Computed values

compound	space group	case	method	remark	result
tetragonal MgHf4Pd15	P4/mmm	-	r²SCAN	-	energy above hull 0.0 meV/atom; cohesive energy 5.25 eV/atom; states at Fermi level 0.21 per eV per atom; unenhanced Sommerfeld coefficient 10.0 mJ/(mol K²); density 12.36 g/cm³; formation energy with spin-orbit coupling -0.819 eV/atom
hexagonal YZrRu	P-62m	-	r²SCAN	-	energy above hull 142 meV/atom; cohesive energy 5.71 eV/atom; states at Fermi level 1.11 per eV per atom; unenhanced Sommerfeld coefficient 7.83 mJ/(mol K²); density 7.10 g/cm³
glassy Nb2O5-La2O3-Ta2O5-SiO2 (molar ratio 73.6:7.5:7.5:11.3)	-	-	r2SCAN+rVV10	a learned potential made the glass	vibrational entropy at 300 K 2.38 k_B per atom; zero-point energy 72.4 meV/atom
cubic MgMn2Te4	Fd-3m	-	r2SCAN+rVV10	-	vibrational entropy (50 K) 50.4 J/(mol K); vibrational entropy (100 K) 122.5 J/(mol K); vibrational entropy (200 K) 224.7 J/(mol K); vibrational entropy (298 K) 289.8 J/(mol K); vibrational entropy (600 K) 409.5 J/(mol K); vibrational entropy (1000 K) 498.4 J/(mol K)
cubic La6Mg23N	Fm-3m	-	r²SCAN	-	energy above hull 0.0 meV/atom; cohesive energy 2.48 eV/atom; states at Fermi level 0.61 per eV per atom; unenhanced Sommerfeld coefficient 43.2 mJ/(mol K²); density 3.07 g/cm³
cubic MnFe2Ru	F-43m	-	r²SCAN	-	energy above hull 120 meV/atom; cohesive energy 4.65 eV/atom; states at Fermi level 0.71 per eV per atom; unenhanced Sommerfeld coefficient 6.72 mJ/(mol K²); density 8.65 g/cm³
doubly substituted PtSn2 (Pt → Ag at 2 of 7 Pt sites, Sn → Al at 4 of 14 Sn sites)	-	-	r²SCAN	it fails the test of stability	volume change on forming from the elements 1.32 %; heat of formation -0.4455 eV/atom; energy above competing phases 0.0785 eV/atom
Co5Pd3	Pmm2	-	PBEsol+DMFT	-	electronic heat capacity coefficient γ 210.88 mJ/(mol K²)
tetragonal IrNi3Cu3	I4mm	-	PBEsol+DMFT	-	electronic heat capacity coefficient γ 62.258 mJ/(mol K²)
Ba6TeSe2S3	C2/m	-	r2SCAN+rVV10	-	isochoric heat capacity (50 K) 146 J/(mol K); isochoric heat capacity (100 K) 239 J/(mol K); isochoric heat capacity (200 K) 282 J/(mol K); isochoric heat capacity (298 K) 292 J/(mol K); isochoric heat capacity (600 K) 298 J/(mol K); isochoric heat capacity (1000 K) 299 J/(mol K)
tetragonal W2IrPt	P4/mmm	-	r²SCAN	-	lowest optical phonon at the zone centre (negative if imaginary) 89.05 cm⁻¹; mean linear thermal expansion coefficient at 300 K 6.327 10⁻⁶/K; thermal expansion coefficient across the c axis at 300 K 6.481 10⁻⁶/K; thermal expansion coefficient along the c axis at 300 K 6.020 10⁻⁶/K; mean Grüneisen parameter at 300 K 2.434; heat capacity at constant pressure at 300 K 98.52 J/(mol K)
hexagonal Ti4AlGeN2	P-6m2	-	r²SCAN	-	energy above hull 42 meV/atom; cohesive energy 5.76 eV/atom; states at Fermi level 0.44 per eV per atom; unenhanced Sommerfeld coefficient 8.24 mJ/(mol K²); density 5.14 g/cm³
tetragonal TaCoNi	I4mm	-	PBEsol+DMFT	-	electronic heat capacity coefficient γ 8.571 mJ/(mol K²)
ZrV2C2	Immm	on the lattice of ZrNb2C2	PBEsol+DMFT	-	electronic heat capacity coefficient γ 6.600 mJ/(mol K²)
CaAu2Al	Pnma	-	r²SCAN	-	energy above hull 7 meV/atom; cohesive energy 3.87 eV/atom; states at Fermi level 0.32 per eV per atom; unenhanced Sommerfeld coefficient 3.00 mJ/(mol K²); density 9.36 g/cm³; formation energy with spin-orbit coupling -0.758 eV/atom
cubic Nb6Ir7Al16	Fm-3m	-	r²SCAN	-	energy above hull 0.0 meV/atom; cohesive energy 5.83 eV/atom; states at Fermi level 0.40 per eV per atom; unenhanced Sommerfeld coefficient 27.3 mJ/(mol K²); density 8.81 g/cm³; formation energy with spin-orbit coupling -0.798 eV/atom
monoclinic SrCa8Ir2	C2/m	-	r²SCAN	-	energy above hull 53 meV/atom; cohesive energy 3.17 eV/atom; states at Fermi level 0.65 per eV per atom; unenhanced Sommerfeld coefficient 16.8 mJ/(mol K²); density 3.45 g/cm³; formation energy with spin-orbit coupling -0.179 eV/atom
monoclinic TiNb2Co4Ag	C2/m	-	PBEsol+DMFT	-	electronic heat capacity coefficient γ 38.280 mJ/(mol K²)
Ba2CrWO6	I4/mmm	-	r2SCAN+U	-	isochoric heat capacity (50 K) 47 J/(mol K); isochoric heat capacity (100 K) 104 J/(mol K); isochoric heat capacity (200 K) 170 J/(mol K); isochoric heat capacity (298 K) 203 J/(mol K); isochoric heat capacity (600 K) 235 J/(mol K); isochoric heat capacity (1000 K) 244 J/(mol K)
monoclinic CsC4O2N2H3S	C2/m	-	r²SCAN	-	vibrational entropy (50 K) 39 J/(mol K); vibrational entropy (100 K) 86 J/(mol K); vibrational entropy (200 K) 156 J/(mol K); vibrational entropy (298 K) 211 J/(mol K); vibrational entropy (600 K) 343 J/(mol K); vibrational entropy (1000 K) 472 J/(mol K)
FeNbSe3	P21/m	-	r2SCAN+rVV10	-	energy above hull 35 meV/atom; cohesive energy 4.69 eV/atom; states at Fermi level 0.15 per eV per atom; unenhanced Sommerfeld coefficient 1.75 mJ/(mol K²); density 5.83 g/cm³
NaTlTe2	P-6m2	-	r2SCAN+rVV10	-	energy above hull 57 meV/atom; cohesive energy 2.64 eV/atom; states at Fermi level 0.013 per eV per atom; unenhanced Sommerfeld coefficient 0.12 mJ/(mol K²); density 5.72 g/cm³; formation energy with spin-orbit coupling -0.485 eV/atom
Zr2CuAuGa2	P3m1	-	r²SCAN	-	energy above hull 7 meV/atom; cohesive energy 4.65 eV/atom; states at Fermi level 0.27 per eV per atom; unenhanced Sommerfeld coefficient 3.84 mJ/(mol K²); density 9.17 g/cm³; formation energy with spin-orbit coupling -0.608 eV/atom
In3GaSb4	P-43m	-	r2SCAN+rVV10, harmonic, at constant volume	-	harmonic heat capacity at 298 K by r2SCAN 192.0 J/(mol K)
Nb2CrRu	P4/mmm	-	r²SCAN	-	energy above hull 49 meV/atom; cohesive energy 5.82 eV/atom; states at Fermi level 0.34 per eV per atom; unenhanced Sommerfeld coefficient 3.24 mJ/(mol K²); density 9.26 g/cm³
monoclinic PtZn2Ga8	C2/m	-	r²SCAN	-	energy above hull 93 meV/atom; cohesive energy 2.93 eV/atom; states at Fermi level 0.28 per eV per atom; unenhanced Sommerfeld coefficient 7.2 mJ/(mol K²); density 7.43 g/cm³; formation energy with spin-orbit coupling -0.080 eV/atom
orthorhombic ordered Zr0.5Ti0.5N	Pmmn	-	PBEsol+DMFT	-	electronic heat capacity coefficient γ 2.012 mJ/(mol K²)
trigonal MgS2O6F2	P-3	-	r2SCAN+rVV10	-	vibrational entropy (50 K) 19 J/(mol K); vibrational entropy (100 K) 59 J/(mol K); vibrational entropy (200 K) 135 J/(mol K); vibrational entropy (298 K) 198 J/(mol K); vibrational entropy (600 K) 342 J/(mol K); vibrational entropy (1000 K) 468 J/(mol K)
Be2SnGeP4	I-4	-	r²SCAN	-	isochoric heat capacity (50 K) 25.6 J/(mol K); isochoric heat capacity (100 K) 67.2 J/(mol K); isochoric heat capacity (200 K) 129.6 J/(mol K); isochoric heat capacity (298 K) 160.0 J/(mol K); isochoric heat capacity (600 K) 188.0 J/(mol K); isochoric heat capacity (1000 K) 195.2 J/(mol K)
tetragonal SrPd2Bi2	P4/nmm	-	r2SCAN+rVV10	-	energy above hull 6 meV/atom; cohesive energy 3.82 eV/atom; states at Fermi level 0.45 per eV per atom; unenhanced Sommerfeld coefficient 5.30 mJ/(mol K²); density 9.48 g/cm³; formation energy with spin-orbit coupling -0.587 eV/atom
Mn3Pd5	Cmmm	-	r²SCAN	-	density at 300 K 9.63 g/cm³; static bulk modulus 148 GPa; bulk modulus at 0 K 146 GPa; bulk modulus at 300 K 140 GPa; heat capacity at constant pressure at 300 K 197.6 J/(mol K); specific heat at 300 K 0.283 J/(g K)
monoclinic Sc3ZrCo	C2/m	-	r²SCAN	-	energy above hull 103 meV/atom; cohesive energy 4.54 eV/atom; states at Fermi level 1.00 per eV per atom; unenhanced Sommerfeld coefficient 11.75 mJ/(mol K²); density 4.31 g/cm³